Simulation summary

| Crystal | Symmetry | Method | Result |
|---|---|---|---|
| Ba1 La1 Pt1 Te3 | Cmcm | r2SCAN+rVV10 | volume of the conventional unit cell 777.1 Å³; number of atoms in the cell 24 |
| Au2 S2 Si1 Te2 Zn1 | C2 | DFT (r2SCAN) | volume of the conventional unit cell 425.4 Å³; number of formula units Z 2 |
| Bi3 Sb1 Y4 | Pm-3m | PET-OMAD-S+D3(BJ) (machine-learned potential) | volume of the conventional unit cell 228.7 Å³; number of formula units Z 1 |
| O6 Pt1 Se1 Sr2 | I4/m | DFT-PBE | volume of the conventional unit cell 259.2 Å³; number of atoms in the cell 20 |
| Mn1 Ni1 Y2 | I41md | DFT (r2SCAN) | volume of the conventional unit cell (16 atoms) 357.9 Å³ |
| Al1 As1 Be1 Ni2 | P3m1 | DFT (r2SCAN) | volume of the conventional unit cell 61.35 Å³; number of atoms in the cell 5 |
| Hg1 Mg1 Se1 Te1 | Pmm2 | PBE+D3 | volume of the conventional unit cell (4 atoms) 122.8 Å³ |
| Hg2SiS4 | I-42m | SevenNet-0+D3(BJ) (machine-learned potential) | volume of the conventional unit cell (14 atoms) 335.8 Å³; volume per atom 23.99 Å³ |
| Se3 Y1 | Cmcm | rev-vdW-DF2 | volume of the conventional unit cell (16 atoms) 371.0 Å³ |
| HfCrNi2B2 | P-62m | DFT-PBE | volume of the conventional unit cell 191.7 Å³; number of atoms in the cell 18 |
| Ba2 I1 P1 | R3m | r2SCAN+rVV10 | volume of the conventional unit cell (hexagonal axes, Z = 3) 478.4 Å³ |
| As3 Rb1 Zn3 | Pm-3n | r2SCAN+rVV10 | volume of the conventional unit cell 332.4 Å³; number of formula units Z 2; volume per atom 23.74 Å³ |
| B4 Co5 Ni7 | P1 | DFT-PBEsol | volume of the conventional unit cell 143.4 Å³; number of atoms in the cell 16 |
| Al2 Ga1 In2 Sb5 | R3m | DFT-PBE | volume of the conventional unit cell (hexagonal axes) 979.1 Å³; number of atoms in the cell 30 |
| Ga8 Ir1 Ti2 | P4/mmm | DFT (r2SCAN) | volume of the conventional unit cell (Z = 1) 175.0 Å³ |
| K1 Po2 Rb3 | P-4m2 | DFT (r2SCAN) | volume of the conventional unit cell (6 atoms) 323.5 Å³ |